Calculated properties

At the r2SCAN level, SrSn₄P₆O₂₄ (space group R-3, rhombohedral) shows an electron Frohlich coupling of 3.12, an electron polaron binding of 172 meV, an electron polaron mass of 1.1 m_e and a mean longitudinal polar phonon of 53 meV.
According to r2SCAN, AgSiF₅ (space group C2/c, monoclinic) has an electron Frohlich coupling of 4.28, an electron polaron binding of 221 meV, an electron polaron mass of 1.7 m_e and a mean longitudinal polar phonon of 48 meV.
At the r2SCAN level, K₄P₂S₆·4H₂O (space group P2₁/c, monoclinic) shows an electron Frohlich coupling of 3.45, an electron polaron binding of 98 meV, an electron polaron mass of 1.7 m_e, a hole Frohlich coupling of 8.18 and a mean longitudinal polar phonon of 27 meV.
According to r2SCAN, BiYO₃ (space group R3c, rhombohedral) has an electron Frohlich coupling of 2.34, an electron polaron binding of 142 meV, an electron polaron mass of 1.3 m_e, a hole Frohlich coupling of 4.74, a hole polaron binding of 299 meV and a hole polaron mass of 12 m_e.
At the r2SCAN+rVV10 and r2SCAN level, Ga₂S₃ (space group Cm, monoclinic) shows an electron Frohlich coupling of 0.965, an electron polaron binding of 33 meV, an electron polaron mass of 0.41 m_e, a hole Frohlich coupling of 2.24, a hole polaron binding of 80 meV and a mean longitudinal polar phonon of 33 meV.
According to r2SCAN+rVV10 and r2SCAN, TiN₃Cl₃ (space group P-1, triclinic) has an electron Frohlich coupling of 5.32, an electron polaron binding of 261 meV and a mean longitudinal polar phonon of 45 meV.
At the r2SCAN level, cubic ZrBaO₃ shows an electron Frohlich coupling of 2.28, an electron polaron binding of 163 meV, an electron polaron mass of 0.91 m_e, a hole Frohlich coupling of 4.01, a hole polaron binding of 295 meV and a hole polaron mass of 5.4 m_e.
According to r2SCAN+rVV10 and r2SCAN, YPSe₃S (space group P-1, triclinic) has an electron Frohlich coupling of 1.16, an electron polaron binding of 31 meV, an electron polaron mass of 0.94 m_e, a hole Frohlich coupling of 1.52, a hole polaron binding of 42 meV and a hole polaron mass of 1.6 m_e.
According to r2SCAN+rVV10 and r2SCAN, BiMgBa₂As (space group Cmc2₁, orthorhombic) has an electron Frohlich coupling of 0.527, an electron polaron binding of 9.8 meV, an electron polaron mass of 0.19 m_e, a hole Frohlich coupling of 0.879, a hole polaron binding of 16 meV and a hole polaron mass of 0.41 m_e.
At the r2SCAN level, Zn₂SiSe₄ (space group I-42m, tetragonal) shows an electron Frohlich coupling of 0.546, an electron polaron binding of 16 meV, an electron polaron mass of 0.24 m_e, a hole Frohlich coupling of 0.966, a hole polaron binding of 28 meV and a hole polaron mass of 0.78 m_e.
At the r2SCAN level, PtSe (space group P4₂/m, tetragonal) shows an electron Frohlich coupling of 0.106, an electron polaron binding of 1.6 meV, an electron polaron mass of 0.50 m_e, a hole Frohlich coupling of 0.128, a hole polaron binding of 2.0 meV and a hole polaron mass of 0.71 m_e.
According to r2SCAN, ZnMgO₂ (space group Pna2₁, orthorhombic) has an electron Frohlich coupling of 1.15, an electron polaron binding of 90 meV, an electron polaron mass of 0.39 m_e, a hole Frohlich coupling of 3.57, a hole polaron binding of 289 meV and a hole polaron mass of 8.4 m_e.
At the r2SCAN level, TaN (space group I4₁md, tetragonal) shows an electron Frohlich coupling of 0.071, an electron polaron binding of 4.8 meV, an electron polaron mass of 0.50 m_e, a hole Frohlich coupling of 0.041, a hole polaron binding of 2.8 meV and a hole polaron mass of 0.21 m_e.
According to r2SCAN, BiGeSbO₆ (space group P-31c, trigonal) has an electron Frohlich coupling of 1.89, an electron polaron binding of 110 meV, an electron polaron mass of 0.62 m_e, a hole Frohlich coupling of 2.29, a hole polaron binding of 134 meV and a hole polaron mass of 1.0 m_e.
At the r2SCAN level, SrCaZnN2 (space group I4mm) shows an electron Frohlich coupling of 1.45, an electron polaron binding of 67 meV, an electron polaron mass of 0.52 m_e, a hole Frohlich coupling of 2.26, a hole polaron binding of 109 meV and a hole polaron mass of 2.0 m_e.
According to r2SCAN+rVV10 and r2SCAN, Ba2CaAl2As4 (space group C2/m) has an electron Frohlich coupling of 0.783, an electron polaron binding of 19 meV, an electron polaron mass of 0.36 m_e, a hole Frohlich coupling of 1.18, a hole polaron binding of 29 meV and a hole polaron mass of 0.96 m_e.
According to r2SCAN, Ho₄Na₅Si₄O₁₆F (space group I-4, tetragonal) has an electron Frohlich coupling of 2.82, an electron polaron binding of 167 meV, an electron polaron mass of 0.89 m_e, a hole Frohlich coupling of 10.5 and a mean longitudinal polar phonon of 57 meV.
At the r2SCAN+rVV10 and r2SCAN level, BTe (space group R-3m) shows an electron Frohlich coupling of 0.011, an electron polaron binding of 0.65 meV, an electron polaron mass of 0.28 m_e, a hole Frohlich coupling of 0.016, a hole polaron binding of 1.0 meV and a hole polaron mass of 0.55 m_e.
At the r2SCAN level, Ba3Si6O9N4 (space group P3) shows an electron Frohlich coupling of 2.41, an electron polaron binding of 131 meV, an electron polaron mass of 0.72 m_e, a hole Frohlich coupling of 8.98 and a mean longitudinal polar phonon of 53 meV.
According to r2SCAN+U, NiSrO₃ (space group P6₃mc, hexagonal) has an electron Frohlich coupling of 3.50, an electron polaron binding of 133 meV, an electron polaron mass of 3.7 m_e, a hole Frohlich coupling of 3.61, a hole polaron binding of 136 meV and a hole polaron mass of 4.3 m_e.
According to r2SCAN+rVV10 and r2SCAN, Sr3GaP3 (space group Cmce) has an electron Frohlich coupling of 1.04, an electron polaron binding of 34 meV, an electron polaron mass of 0.63 m_e, a hole Frohlich coupling of 1.21, a hole polaron binding of 40 meV and a hole polaron mass of 0.78 m_e.
According to r2SCAN, BaSrSe₂O₈ (space group R-3, rhombohedral) has an electron Frohlich coupling of 3.93, an electron polaron binding of 140 meV, an electron polaron mass of 1.4 m_e, a hole Frohlich coupling of 9.78 and a mean longitudinal polar phonon of 34 meV.
According to r2SCAN, TiAg₃F₇ (space group R3m, rhombohedral) has an electron Frohlich coupling of 2.86, an electron polaron binding of 123 meV, an electron polaron mass of 1.3 m_e and a mean longitudinal polar phonon of 42 meV.
According to r2SCAN+rVV10 and r2SCAN, MgBi₂Te₄ (space group R-3m, rhombohedral) has an electron Frohlich coupling of 0.664, an electron polaron binding of 12 meV, an electron polaron mass of 0.29 m_e, a hole Frohlich coupling of 1.06, a hole polaron binding of 19 meV and a hole polaron mass of 0.81 m_e.